Simulation summary

With PBEsol+DMFT, we obtain for AlCo2NiPt2 [P4mm] a Sommerfeld coefficient of 73.92 mJ/(mol K²). With r2SCAN, we obtain for Li3Pt2Si [I41/amd] an E_hull of 1 meV per atom, a cohesive energy per atom of 4.20 eV/atom, a density of states at the Fermi level of 0.25 per eV per atom, a γ_bare of 3.60 mJ/(mol K²), a theoretical density of 9.35 g/cc and an E_form (SOC) of -0.720 eV/atom. With r2SCAN, we obtain for Ga4Mg3Pt4 [Immm] an E_hull of 70 meV per atom, a cohesive energy per atom of 4.26 eV/atom, a density of states at the Fermi level of 0.37 per eV per atom, a γ_bare of 9.5 mJ/(mol K²), a theoretical density of 10.19 g/cc and an E_form (SOC) of -0.673 eV/atom. With PBEsol, we obtain for AsMo [P-6m2] a mean linear thermal expansivity at 300 K of 6.157 ppm/K, a Gruneisen gamma at 300 K of 1.510, an isobaric heat capacity at 300 K of 46.48 J/(mol K) and a S_298.15 of 54.02 J/(mol K). Calculations on Al5Ni2V [I4/mmm] with r2SCAN yield an E_hull of 51 meV per atom, a cohesive energy per atom of 4.46 eV/atom, a density of states at the Fermi level of 0.36 per eV per atom, a γ_bare of 6.72 mJ/(mol K²) and a theoretical density of 4.76 g/cc. With r2SCAN, we obtain for AlFeNbRu [F-43m] a heat capacity C_v at 50 K of 9.6 J/(mol K), a heat capacity C_v at 100 K of 42.4 J/(mol K), a heat capacity C_v at 200 K of 77.6 J/(mol K), a heat capacity C_v at 298 K of 88.8 J/(mol K), a heat capacity C_v at 600 K of 96.8 J/(mol K) and a heat capacity C_v at 1000 K of 98.8 J/(mol K). Calculations on Al2N2NbTi3 [P3m1] with r2SCAN yield an E_hull of 62 meV per atom, a cohesive energy per atom of 5.84 eV/atom, a density of states at the Fermi level of 0.44 per eV per atom, a γ_bare of 8.32 mJ/(mol K²) and a theoretical density of 4.96 g/cc. With PBEsol+DMFT, we obtain for InNi4Sb [C2/m] a Sommerfeld coefficient of 12.024 mJ/(mol K²). With r2SCAN+U, we obtain for CrO6WY [Pna21] a lattice vibrational entropy at 50 K of 6.3 J/(mol K), a lattice vibrational entropy at 100 K of 29.7 J/(mol K), a lattice vibrational entropy at 200 K of 92.7 J/(mol K), a lattice vibrational entropy at 298 K of 151.2 J/(mol K), a lattice vibrational entropy at 600 K of 282.6 J/(mol K) and a lattice vibrational entropy at 1000 K of 391.5 J/(mol K). With r2SCAN+rVV10, we obtain for Bi12Rh4Sr [Im-3] an E_hull of 0.0 meV per atom, a cohesive energy per atom of 3.57 eV/atom, a density of states at the Fermi level of 0.45 per eV per atom, a γ_bare of 18.0 mJ/(mol K²), a theoretical density of 10.81 g/cc and an E_form (SOC) of -0.237 eV/atom. Calculations on N4Nb2VZr [Pmm2] (at the lattice parameters of ZrTaNb2N4) with PBEsol+DMFT yield a Sommerfeld coefficient of 12.808 mJ/(mol K²). Calculations on NiCoS4 [P21/c] (double counting: fixed, bands: r2scan, kelvin: 600) with r2SCAN+DMFT at 600 K with a fixed double counting yield a DMFT magnetic-ion character of the band-edge states (lesser of the two edge values, 0 if there is no gap or a broad band defines it) of 0.00 % and an electronic heat capacity coefficient by DMFT of 26.4 mJ/(mol K²).